compound; symmetry; system; theory; mean lattice thermal conductivity at 300 K by the Boltzmann equation in PBEsol [W/(m K)]; lattice thermal conductivity in its worst direction at 300 K by the Boltzmann equation in PBEsol [W/(m K)]; ratio of the best direction's lattice thermal conductivity to the worst's at 300 K by the Boltzmann equation in PBEsol; mean width of the phonons, as a share of their frequency, at 300 K by the Boltzmann equation in PBEsol [%]; share of the lattice thermal conductivity that is tunnelling between modes at 300 K by the Boltzmann equation in PBEsol [%]
InAlSb2; P-4m2; temperature: 300; Boltzmann equation in PBEsol; 13.15; 11.57; 1.20; 0.72; 0.26